DFT results

Task: estimate the hybrid DFT (HSE06) result for the (001) facet of ZrTiO₄ (zirconium titanate) in P2₁ (film 5.1 angstroms in thickness).
Answer: surface electron affinity 1.38 eV

Q: What does hybrid DFT (HSE06) give for the (010) surface of Zn3Se2S in Cc (ending in Zn2SeS over Zn2SeS, from the bulk band edges)?
A: The surface electron affinity is 3.72 eV.

Q: What does hybrid DFT (HSE06) give for the (001) surface of MgZn7O8 in Cm (ending in Zn2O2 over Zn2O2 and MgZnO2, from the bulk band edges)?
A: The surface electron affinity is 4.24 eV.

Task: estimate the hybrid DFT (HSE06) result for the (001) facet of tetragonal yttrium pyrogermanate (terminated by half a layer of Y₂Ge₂O₂, with O beneath, from the bulk band edges).
Answer: surface electron affinity 1.44 eV

Task: estimate the r2SCAN+U result for the (100) facet of Ca₃MnFe₂O₈ in P2₁ (terminated by 2 O, with O beneath, from the bulk band edges).
Answer: surface electron affinity 4.25 eV

Q: What does EV93 give for the (110) surface of Cs3BAs2 in C2/c (13.5 Å film)?
A: The surface electron affinity is 1.45 eV.

Task: estimate the r2SCAN+rVV10 result for a sheet of CaTlSCl in R3m (1 layer) (remark: doubtful).
Answer: surface electron affinity 4.02 eV

Q: What does hybrid DFT (HSE06) give for the (100) facet of IrSiTe in P2₁/c (Te-terminated, with Ir beneath, from the bulk band edges)?
A: The surface electron affinity is 3.95 eV.

Q: What does HSEsol give for an ultrathin sheet of MgMn₂O₈ in P3̄m1 (N = 3 layers)?
A: The surface electron affinity is 6.57 eV.

Task: estimate the DFT (r2SCAN) result for the (100) surface of Ta2MoO6 in C2/m (ending in Mo over O, from the bulk band edges).
Answer: surface electron affinity 3.64 eV

Task: estimate the DFT (r2SCAN) result for the (010) facet of BaTeO₃ (barium tellurite) in P2₁/m (O-terminated, with BaTeO beneath, from the bulk band edges).
Answer: surface electron affinity 2.85 eV

Task: estimate the DFT (r2SCAN) result for the (110) facet of half-Heusler ScAuSn (ScAuSn-terminated, with ScAuSn beneath, from the bulk band edges).
Answer: surface electron affinity 4.08 eV